{"compound": "barium chromium neptunium oxide (Ba3CrNp2O9)", "space_group": "Cm, #8", "method": "r²SCAN+U", "unit cell volume (Z = 2) [Å³]": 459.6}
{"compound": "yttrium rhodium lead silicide (Y4Rh4Pb3Si)", "space_group": "I4mm, #107", "method": "PET-OMat-S (machine-learned potential)", "unit cell volume [Å³]": 539.2, "number of atoms in the cell": 24}
{"compound": "Pt", "method": "GFN1-xTB (tight binding)", "unit cell volume (4 atoms) [Å³]": 69.12, "volume per atom [Å³]": 17.28}
{"compound": "CdHgZn8Se6Te4", "space_group": "C2", "method": "SOGGA", "unit cell volume [Å³]": 1016, "number of formula units Z": 2}
{"compound": "hafnium tantalum phosphide (HfTa3P2)", "space_group": "I4mm, #107", "method": "r²SCAN", "unit cell volume (12 atoms) [Å³]": 196.4, "volume per atom [Å³]": 16.37}
{"compound": "intermetallic PdCuAu3", "space_group": "Cm, #8", "method": "r²SCAN", "unit cell volume (Z = 2) [Å³]": 159.1}
{"compound": "zirconium chloride (ZrCl4)", "space_group": "P2/c, #13", "method": "LAK", "unit cell volume [Å³]": 277.5, "number of atoms in the cell": 10}
{"compound": "Sr4SbTe2Br", "space_group": "I4/mmm, #139", "method": "r²SCAN+rVV10", "unit cell volume (16 atoms) [Å³]": 581.9}